Computed values

compound & symmetry & case & functional & remark & result \\
\hline
Sr$_3$Hg$_2$Mg$_2$P$_4$ & P-3m1 & - & DFT-HSE06 & - & lowest optical phonon frequency at Γ (imaginary shown as negative) 42.50 cm-1 \\
Tc$_5$Si$_3$ & I4/mcm & - & DFT-r2SCAN & - & E$_f$ -0.43 eV/atom \\
Na$_2$PdSe$_2$ & Cmc2$_1$ & - & HSE06 + SOC & - & undoped a-axis Seebeck coefficient at 900 K -721 uV/K; thermoelectric power of the undoped crystal parallel to the b axis at 900 K 439 uV/K \\
zinc-blende InP & F-43m & O on P's site next to Si on In's site & DFT-HSE06 & - & metastable (2+/+) thermodynamic transition level above the valence band edge 1.03 eV; metastable (2+/+) thermodynamic transition level below the conduction band edge 0.33 eV; metastable (+/0) thermodynamic transition level above the valence band edge 0.56 eV; metastable (+/0) thermodynamic transition level below the conduction band edge 0.79 eV \\
Ag$_3$Au$_2$Bi$_2$ & C2/m & - & DFT-r2SCAN & - & interband contribution to ε$_2$ at 3 eV 12; interband contribution to ε$_2$ at 5 eV 5.1 \\
a-Si$_{30}$Ge$_{17}$Se$_{53}$ & - & - & DFT-r2SCAN & a learned potential made the glass & dielectric constant κ (static) 10.400 \\
InGa$_3$O$_6$ & P-1 & substitutional magnesium impurity at the gallium site, site multiplicity 2, Wyckoff letter i, coordinates 0.42, 0.69, 0.82 & r²SCAN with HSE06 band edges & - & ZPL (e⁻ capture at q = 0) 2.47 eV; lattice relaxation energy for electron capture by the 0 charge state 1.04 eV; mean phonon energy ħω for electron capture at q = 0 53 meV; lower bound to the Huang-Rhys S factor for electron capture at a centre in charge state 0 19.5; classical CC-diagram barrier to nonradiative electron trapping by a defect of charge 0 0.49 eV; PL band maximum ħω_max for radiative capture of a CBM electron in charge state 0 1.43 eV \\
Hf$_2$Zr$_2$C & P4/mmm & - & DFT-HSE06 & doubtful & electronic density of states near the Fermi level (within about 0.2 eV) 1.074 states/eV per atom \\
Sr$_2$Ta$_5$O$_9$ & P4/mmm & - & DFT-r2SCAN & - & average volume per atom 12.9 A^3/atom \\
Au$_7$Ga & Fm-3m & - & DFT-r2SCAN & - & volume-normalised absorption cross-section of a small spherical particle in water over 400–700 nm 25 μm²/μm³; volume-normalised absorption cross-section of a small spherical particle in water over 700–1350 nm 2.7 μm²/μm³ \\
Zr$_2$Al & Cmcm & - & DFT-r2SCAN & - & hyperbolic spectral bandwidth Δ(ħω) 0.00 eV; average interband ε₂ between 800 and 2500 nm 43 \\
SbOF$_3$ & P2$_1$/c & - & DFT-HSE06 & - & calculated minimum direct energy gap 4.16 eV; calculated fundamental gap including spin–orbit effects 4.16 eV; calculated smallest direct gap including spin–orbit coupling (SOC) 4.16 eV \\
PdAuSb & I4mm & - & DFT-r2SCAN & - & ρλ figure of merit along the worst transport axis 12.6 ×10⁻¹⁶ Ω m² \\
TlHgCdCl5 & C2/c & - & r²SCAN+rVV10 & - & calculated electronic band gap 2.92 eV \\
CaF2 & Fm-3m & Mg migration by the interstitial mechanism, fluorite-type, charge +2 & DFT-HSE06 & - & 3D migration barrier 2.00 eV \\
HfZrCuSi4 & Cmcm & (001) surface, ending in HfZrCuSi4 over HfZrCuSi4 & DFT-r2SCAN & - & mean in-plane tensile surface stress 1.2 N/m \\
Cu$_3$Au$_3$As$_2$ & Fmmm & - & DFT-r2SCAN & doubtful & direction-averaged hole mass m$_h$ (harmonic mean) 0.518 mₑ \\
Ba$_2$VS$_4$(001) surface & P2$_1$/m & terminated by Ba over S & r²SCAN+rVV10 & - & atom-projected moment m of the V atoms closest to the surface 0.67 Bohr magnetons \\
ilmenite-type CuVO$_3$ & R-3 & substitutional chlorine impurity at the oxygen site & r²SCAN with HSE06 band edges & further charges may be stable & PL FWHM (300 K, hole capture, initial charge 0) 0.27 eV \\
P2$_1$/c Pt$_5$Se$_4$(001) on top of F-43m GaN(110) & - & - & r²SCAN+rVV10 & - & minimum distance across the interface d$_{min}$ 2.15 Å; interfacial dipole energy -0.0397 eV \\
C$_{12}$H$_9$Br$_2$O$_4$P & Pc & - & r²SCAN+rVV10 & - & energy above hull (E$_{hull}$) 205 meV per atom; cohesive energy 5.05 eV/atom; D$_{calc}$ 2.09 g/cm^3 \\
ThTaN3 & Pm-3m & - & DFT-r2SCAN & - & electric field gradient V$_{zz}$ at Th 0.00 ×10²¹ V/m²; electric field gradient V$_{zz}$ at Ta 0.00 ×10²¹ V/m²; electric field gradient V$_{zz}$ at N -4.23 ×10²¹ V/m²; N-site field-gradient asymmetry parameter 0.00; N quadrupolar coupling constant C$_Q$ (absolute value) 2.09 MHz; highest-frequency N NQR line 1.57 MHz \\
ZrNbPd$_{12}$Sb$_2$ & I4/mmm & - & DFT-PBEsol & - & single-crystal elastic constant C33 268.8 GPa; single-crystal elastic constant C44 91.45 GPa; Hill-averaged Poisson ratio 0.339; polycrystalline P-wave velocity 4.971 km s⁻¹; aggregate shear-wave velocity V$_S$ 2.456 km s⁻¹; Θ$_D$ (elastic) 328.4 K \\
Zr$_2$P$_2$O & C2/m & under biaxial strain of -1% in the (100) plane & DFT-r2SCAN & - & maximum distance from O to its first-shell neighbors 2.134 Å; ε$_⊥$ (normal to the (100) plane) 0.656 % \\